DFT results

YAG (Y3Al5O12) [Ia-3d], Al vacancy, site 24d at 0.38 0 0.25 by r2SCAN with HSE06 band edges → zero phonon line (electron capture at charge -2) 3.25 eV, relaxation energy (electron capture at charge -2) 1.34 eV, mean phonon energy (electron capture at charge -2) 60 meV, lower bound on the Huang Rhys factor (electron capture at charge -2) 22.5, classical barrier to nonradiative capture (electron capture at charge -2) 0.68 eV, emission peak if radiative (electron capture at charge -2) 1.91 eV
rhombohedral Mo1 O6 V3 [R3] by r2SCAN+U+rVV10 → bulk modulus 220 GPa
cubic Fe4 Ti1 Y1 [F-43m] by r2SCAN meta-GGA → net moment 1.2 μB/atom
BSe, sheet, two layers, parallel, Se over Se by HSE06+D3 → ionization energy 6.1 eV
pyrostilpnite (silver thioantimonite), holes by r2SCAN with spin–orbit coupling → highest power factor over relaxation time (300 K) 15 ×10¹⁰ W/(m K² s), highest power factor over relaxation time (600 K) 21 ×10¹⁰ W/(m K² s), highest power factor over relaxation time (900 K) 24 ×10¹⁰ W/(m K² s)
trigonal CdSe (cadmium selenide) [P3121] by PET-MAD-S 1.6 (machine-learned potential) → lowest optical phonon at the zone centre (negative if imaginary) 21.46 cm⁻¹
rhombohedral Cu1 Hf1 N1 S1 [R-3m], Cl_S defect, 1 of 8 replaced by DFT (PBEsol) → calculated widest gap near the Fermi level 0.637 eV, calculated gap between filled and empty levels 0.000 eV
KCa12Si4O18(SO4)2F [R-3m] by r2SCAN meta-GGA → rms displacement along one axis at 0 K (K) 0.069 Å, rms displacement along one axis at 0 K (Ca) 0.047 Å, rms displacement along one axis at 0 K (Si) 0.041 Å, rms displacement along one axis at 0 K (S) 0.043 Å, rms displacement along one axis at 0 K (O) 0.060 Å, rms displacement along one axis at 0 K (F) 0.054 Å
Ti5GaSb3 [P63/mcm] by r2SCAN meta-GGA → volume 18 Å³/atom
trigonal Co2 O6 Te1 [P-31m] by r2SCAN+U → energy of a vacancy of O in a face 0.22 eV
BaCeI4 [C2/c] by r2SCAN+U → elastic constant (C46) -0.4 GPa
Ta2Nb5Sn [I4/mmm] by r2SCAN meta-GGA → mean Bader basin volume (Ta) 18.5 Å³, mean Bader basin volume (Nb) 17.6 Å³, mean Bader basin volume (Sn) 22.9 Å³
HoWB4 [Pbam], at 600 K by r2SCAN meta-GGA → frequency below which heat is carried in 100 nm grains (50%) 103 cm-1, frequency below which heat is carried in 100 nm grains (90%) 412 cm-1
K3PbMg2Cl9 [P-3m1] by r2SCAN+rVV10 → energy above hull 69 meV/atom, cohesive energy 3.48 eV/atom, density 2.77 g/cm³, formation energy with spin-orbit coupling -2.041 eV/atom
trigonal Cd2 S1 Sn1 Te2 [P-3m1] by mBEEF → density of states within about 0.2 eV of the Fermi level 0.146 states/eV per atom
trigonal Ga2 Lu3 O18 Sc1 Sr9(11-20) surface [P-3c1] by r2SCAN meta-GGA → surface energy 1.0 J/m2